DFT results

Within DFT-r2SCAN, Cr2Rh6Ir [C2/m] is found to have a magnetic moment on the chromium atom of 2.66 μ_B and a magnetic moment on the iridium atom of -0.40 μ_B.
The (010) face of VTe3 [Cmcm] was studied in r²SCAN+rVV10, where its surface formation energy equals 0.23 J/m^2.
BaScPuO6 [P-31c] was studied in DFT-r2SCAN, where its absolute value of the spin moment μ_S at the Pu site (SOC included) equals 1.06 μ_B and its net spin moment with SOC equals 0.96 μB per formula unit.
Within DFT-r2SCAN, TiTa4Mo5 [P4/mmm] is found to have a unit-cell parameter a of 3.208 Å, a c lattice constant of 15.99 Å, a ρ_calc of 12.62 g/cm³, a ⟨d_NN⟩ of 2.773 Å and a separation of the closest pair of atoms of 2.758 Å.
Within r²SCAN+rVV10, SrAgScTe2Se [Cmcm] is found to have a ΔE_hull of 67 meV atom⁻¹, a cohesive energy E_c of 4.23 eV per atom, a ρ_calc of 5.90 g/cm³ and a formation enthalpy with spin-orbit coupling of -1.385 eV per atom.
Within r²SCAN with HSE06 band edges, a Pd vacancy (VPd) in tetragonal PdS (lattice site 4j, frac. coords. 0.47 0.26 0, grown under conditions where the defect forms most readily) is found to have a formation energy at the VBM for charge state +2 of 1.25 eV, a formation energy at the VBM for charge state 0 of 1.99 eV and a formation energy at the VBM for charge state -2 of 3.27 eV.
Within PBEsol+DMFT, FePtAl2 [P4/mmm] is found to have a highest long-lived on-site d-electron moment in the paramagnetic (PM) phase of 0.064 μ_B, a largest instantaneous d-electron local moment of 1.573 μ_B and a mass enhancement m*/m of 1.140.
Within DFT-r2SCAN, V2CuGa [Pmmm] is found to have a mean Bader atomic volume of vanadium of 11.6 Å³, a mean Bader atomic volume of copper of 14.5 Å³ and a mean Bader atomic volume of gallium of 15.8 Å³.
PbBi2Nb2O9 [Cmc21] was studied in DFT-HSE06, where its clamped-ion dielectric permittivity ε(∞) equals 5.46, its refractive index (RI) equals 2.34, its Δn equals 0.054, its normal-incidence reflectivity from ε_∞ equals 0.161 and its α_e equals 28.2 Å³ per formula unit.
Within r²SCAN+rVV10, YbAg3Cl6 [P-1] is found to have a conduction-band effective mass of 7.30 m0.
AgCuScSe3 [Cmcm] was studied in r²SCAN+rVV10, where its Fermi-level DOS projected onto Ag 4d orbitals (per eV per Ag atom) equals 0.22, its Fermi-level DOS projected onto Cu 3d orbitals (per eV per Cu atom) equals 0.56, its Fermi-level DOS projected onto Sc 3d orbitals (per eV per Sc atom) equals 0.18 and its Fermi-level DOS projected onto Se 4p orbitals (per eV per Se atom) equals 0.72.
Within strained cells' levels (r²SCAN, without spin-orbit coupling), Ag3Au3Ge10P12 [R3m] (temperature: 900, bands: hse06, carriers: electrons, doping: 19) is found to have a CBM deformation potential E_def of 1.9 eV.
cubic copper(I) iodide (110) deposited on tetragonal copper gallium sulfide (110) was studied in r²SCAN+rVV10, where its W_sep equals 0.309 J/m^2, its shortest film–substrate distance equals 2.20 Å and its interfacial dipole equals -0.460 eV.
C4H10NO5P [P-1] was studied in r²SCAN+rVV10, where its electric field gradient V_zz at P equals -4.68 ×10²¹ V/m², its phosphorus electric field gradient (EFG) asymmetry parameter equals 0.09, its electric field gradient V_zz at N equals -7.42 ×10²¹ V/m², its nitrogen electric field gradient (EFG) asymmetry parameter equals 0.44, its N quadrupolar coupling magnitude equals 3.67 MHz and its highest N NQR frequency equals 3.16 MHz.
Sc3MgAl2 [P4/mmm] was studied in DFT-r2SCAN, where its bulk modulus B equals 69 GPa.
The (100) face of YCo2Si [Cmcm] (outermost layer YCo2Si, subsurface YCo2Si) was studied in DFT-r2SCAN, where its work function equals 3.83 eV.